DFT results

Within r²SCAN+D4, KEuPSe4 (P21/m, #11) is found to have a heat of formation of -1.2 eV atom⁻¹.
Heusler Fe2TiSn (Fm-3m) was studied in DFT-r2SCAN, where its imaginary part of the interband dielectric function at 3 eV equals 18 and its imaginary part of the interband dielectric function at 5 eV equals 11.
Within DFT-HSE06, the calcium indium chloride Ca3In2Cl8 (C2/m, #12) is found to have a calculated minimum direct band gap of 4.75 eV and a calculated Eg^SOC of 4.69 eV.
Within r²SCAN+rVV10, a cubic ScS(100)/fcc Cu(111) stack, lattice match 4 is found to have a separation work of 1.60 J/m², a minimum interfacial distance of 2.56 Å and a ΔΦ (ScS relative to Cu) of -2.16 eV.
Nitrogen incorporated on the oxygen sublattice (N_O) in barium strontium oxide Ba5SrO6 (C2/m, #12) (site multiplicity 4, Wyckoff letter i, coordinates 0.26, 0, 0.75) was studied in r²SCAN with HSE06 band edges, where its unpaired electron number in the q = +1 state equals 0.00, its unpaired electron number in the q = 0 state equals 1 and its unpaired electron number in the q = -1 state equals 0.00.
Within r²SCANh, TiPoO4 (P21, #4) is found to have a heat of formation of -2.1 eV atom⁻¹.
the sodium thorium iron silicide NaThFe4Si4 (P4/mmm, #123) was studied in DFT-r2SCAN, where its maximum on-site magnetic moment equals 2.46 Bohr magnetons, its magnetization equals 0.67 T, its absolute DOS spin polarization at EF equals 24 % and its energetic preference for ferromagnetism over the lowest-lying alternative ordering equals 4.1 meV per magnetic atom.
Within r²SCAN+rVV10, lead bromochloride (Pnma, #62) is found to have a constant-volume specific heat (Cv, 298 K) of 0.226 J/g·K.
Within DFT-r2SCAN, the Hf-Pd-Au-In compound HfPdAuIn (F-43m, #216) is found to have a reflectance at a wavelength of 450 nm of 40 %, a reflectance at a wavelength of 550 nm of 46 %, a reflectance at a wavelength of 633 nm of 49 % and a reflectance at a wavelength of 650 nm of 52 %.
FePd3 (I4/mmm) was studied in DFT-r2SCAN, where its principal EFG component Vzz at the Fe site equals -3.29 ×10²¹ V/m² and its ηQ(Fe) equals 0.00.
a-S52Ge28Se20 was studied in r²SCAN+rVV10 (remark: a learned potential made the glass; this method failed its lab check; its conductivities tend to be low), where its thermal conductivity (Allen-Feldman, 100 K) equals 0.143 W/(m·K), its thermal conductivity (Allen-Feldman, 150 K) equals 0.158 W/(m·K), its thermal conductivity (Allen-Feldman, 200 K) equals 0.165 W/(m·K), its thermal conductivity (Allen-Feldman, 250 K) equals 0.170 W/(m·K), its thermal conductivity (Allen-Feldman, 400 K) equals 0.176 W/(m·K) and its thermal conductivity (Allen-Feldman, 500 K) equals 0.177 W/(m·K).
P-6m2 TaN(10-11) on I-42d CaGeN2(110) was studied in r²SCAN+rVV10 with HSE06 band edges (remark: this method failed a lab check: a barrier's change between two metals on one substrate), where its electron barrier height equals 1.31 eV and its hole barrier height equals 2.70 eV.
Within r²SCAN+U, LiEuPSe4 (Ama2, #40) is found to have a mean combined spin moment of each Eu atom and the polarization it induces of 6.98 Bohr magnetons.
cubic calcium metasilicate perovskite (uniaxial ε_[001] = +2%, ε⊥ = 0) was studied in MACE-MPA-0+D3(BJ) (machine-learned potential), where its strain energy equals 4.258 meV per atom and its stress along the uniaxial loading direction (positive for tension) equals 7.065 GPa.
zirconium dioxide (P42/nmc, #137) was studied in DFT-PBEsol, where its softest optical mode frequency at q = 0 (negative if unstable) equals 117.5 cm-1, its isotropic average of the lattice thermal conductivity tensor at room temperature equals 5.486 W/(m·K), its phonon thermal conductivity perpendicular to the c-axis at room temperature equals 6.122 W/(m·K), its c-axis phonon thermal conductivity κph at room temperature equals 4.215 W/(m·K) and its isotopically pure lattice thermal conductivity κ_pure at room temperature, averaged over x, y and z equals 5.506 W/(m·K). When it is measured, the thermal conductivity is 2.5 W/(m K) (tetragonal, ceramic, 293 K, Y2O3-stabilised (Y-TZP)) and the thermal conductivity is 3 W/(m K) (tetragonal (Y-TZP), ceramic, yttria-stabilised).
Within DFT-r2SCAN, 54R-zinc sulphide is found to have an energy above hull (E_hull) of 0.0 meV per atom, a cohesive energy per atom of 3.19 eV atom⁻¹ and a crystal density of 4.13 g/cm³. In the lab, ZnS (phase not stated) shows a cohesive energy of 3.1897 eV per atom (enthalpy of atomisation at 298.15 K). In the lab, ZnS (wurtzite, P63mc) shows a density of 4 g/cm³ (specific gravity).